Computed values

crystal & symmetry & case & theory & remark & result \\
\hline
cubic Ca4Ir7Sb6 & Im-3m & - & DFT-r2SCAN & - & computed band gap with SOC 0.00 eV \\
triclinic Li4Al2Ti5Nb4O25 & P1 & - & HSEsol & - & net spin moment 0.00 μB per atom \\
triclinic C18H13Br3N2O & P-1 & - & r2SCAN+rVV10 & - & energy above the convex hull 307 meV per atom; energy of cohesion 5.04 eV atom⁻¹; crystallographic density Dx 2.02 g cm⁻³ \\
cubic Pt3O4 & Pm-3n & - & DFT-HSE06 & - & computed E_gap 0.00 eV \\
trigonal C7H3N2NaO6 & P3121 & - & r2SCAN and r2SCAN+rVV10 & - & low-frequency dielectric constant 3.9 \\
V2CSb & P63/mmc & - & DFT-r2SCAN & - & spectral width of the indefinite-permittivity range 0.00 eV; average interband ε₂ between 800 and 2500 nm 50 \\
orthorhombic Ca3InBi2N & Immm & - & r2SCAN+rVV10 & - & C44 11.4 GPa; C55 11.4 GPa; C66 45.5 GPa \\
Rb3NaTl2Cl6 & C2/m & - & r2SCAN+rVV10 & - & valence-band separation Ev1 − Ev2 0.00 eV \\
BaYMnTe4 & P21/m & - & r2SCAN+rVV10 & - & maximum integrated spin magnetization within an atomic sphere 4.12 μB \\
Ti5Co4Cu & P4/mmm & (110) surface, 6.2 Å film & DFT-r2SCAN & doubtful & surface energy 2.16 J/m² \\
orthorhombic Pd3Ag & Pmm2 & - & DFT (LDA) & - & computed E_gap 0.00 eV \\
orthorhombic LaAg2AlS4 & I222 & - & DFT-r2SCAN & - & E_form -1.23 eV atom⁻¹ \\
monoclinic CuGa2(SeO3)4 & P21/c & - & r2SCAN+rVV10 & - & C46 -1.3 GPa \\
tetragonal LaPb7 & P4/mmm & - & DFT-r2SCAN & - & net spin moment 0.00 μB per atom \\
orthorhombic CaTi2O4(001) contact to cubic RuSi(100) & - & - & r2SCAN+rVV10 with HSE06 band edges & this method failed a lab check: a barrier's change between two metals on one substrate & ΦBn 0.44 eV; ΦBp 0.25 eV \\
double perovskite Sr2YTaO6 & - & Sr_{Y} & DFT-HSE06 & - & (0/+1) CTL above the VBM 0.72 eV; (0/+1) CTL below the CBM 4.75 eV; (−1/0) CTL above the VBM 0.75 eV; (−1/0) CTL below the CBM 4.72 eV \\
orthorhombic BaPtIn2 & Cmcm & - & PBEsol + spin-orbit coupling & - & energy of the highest-frequency phonon mode 19 meV \\
monoclinic Na2Cu2ZrTe4 & C2/m & - & DFT-PBEsol & - & electronic density of states near the Fermi level (within about 0.2 eV) 0.150 states/eV per atom \\
monoclinic Ba2Sb2Se5 & P21/c & - & DFT-PBEsol & - & E_form -1.04 eV atom⁻¹ \\
cubic Rb4Pa3US12 & Im-3m & - & r2SCAN+rVV10 & - & net spin moment 0.00 μB per atom \\
orthorhombic V3Ni2Ir3 & Immm & - & r2SCAN + spin-orbit coupling & - & orbital moment per Ni atom (M ∥ a) 0.004 μB; m_orb(Ni) for M ∥ b 0.000 μB \\
hexagonal CsRbK4Bi2 & P-6m2 & - & r2SCAN+rVV10 & - & energy above the convex hull 71 meV per atom; energy of cohesion 1.76 eV atom⁻¹; crystallographic density Dx 3.42 g cm⁻³; energy of formation including the spin-orbit interaction -0.462 eV atom⁻¹ \\
tetragonal Y2PdAg & P4/mmm & - & PET-OMAD-S (machine-learned potential) & - & elastic stiffness coefficient c44 32.98 GPa; Voigt-Reuss-Hill Poisson ratio ν_VRH 0.336; longitudinal sound speed in the polycrystalline material 3.989 km/s; polycrystalline transverse sound velocity 1.981 km/s; ΘD (elastic) 236.8 K \\
double perovskite Ba2ScNbO6 & - & T = 600 K & DFT-r2SCAN & - & phonon frequency at 50% of cumulative κ_lat (grain size 100 nm) 126 1/cm; phonon frequency at 90% of cumulative κ_lat (grain size 100 nm) 315 1/cm \\
TiCo3Ir2Al2 & P-4m2 & - & DFT-r2SCAN & - & DOS at EF 0.28 per eV per atom \\
monoclinic ScSe2 & C2/m & - & HSE06 + spin-orbit coupling & - & intrinsic Seebeck coefficient at 900 K with DOS scattering -608 uV/K \\
monoclinic Sr2LaSbO6 & C2/m & - & DFT-HSE06 & doubtful & electron band mass 0.55 mₑ \\
Mg2SnGeP4 & I-4 & Ge vacancy & r2SCAN with HSE06 band edges & - & zero-phonon energy for hole capture at a centre of charge -2 1.58 eV; lattice reorganization energy λ (h⁺ capture, initial q = -2) 0.63 eV; luminescence band maximum for radiative capture of a hole by the defect with charge -2 0.95 eV; emission FWHM at 300 K for hole capture in charge state -2 0.43 eV \\
hexagonal NdCuIn & P-62m & - & DFT-r2SCAN & - & average atomic basin volume of neodymium from Bader analysis 21.5 Å³; average atomic basin volume of copper from Bader analysis 20.4 Å³; average atomic basin volume of indium from Bader analysis 25.4 Å³ \\
tetragonal CoNi2Pd & P4/mmm & - & DFT-r2SCAN & metallic, and in good metals electrons carry most of the heat & Pugh's ratio B/G 2.41; compressional wave velocity 5.70 km/s; S-wave velocity VS 2.95 km/s; Debye sound velocity vD 3.30 km/s; ΘD 432 K; glass limit of κ_lat 1.2 W/m-K \\
hexagonal BaAlSi & P63/mmc & - & DFT-r2SCAN & - & first-neighbor distance r(Al–Si) 2.49 Å; first-neighbor distance r(Ba–Si) 3.59 Å; first-neighbor distance r(Ba–Al) 3.60 Å \\
wurtzite CuI & P63mc & holes & r2SCAN + spin-orbit coupling & - & absolute Seebeck coefficient S(T = 300 K) at doping level N = 1e+18 cm⁻³ 482 uV/K; absolute Seebeck coefficient S(T = 300 K) at doping level N = 1e+19 cm⁻³ 292 uV/K; absolute Seebeck coefficient S(T = 300 K) at doping level N = 1e+20 cm⁻³ 139 uV/K; absolute Seebeck coefficient S(T = 300 K) at doping level N = 1e+21 cm⁻³ 40 uV/K \\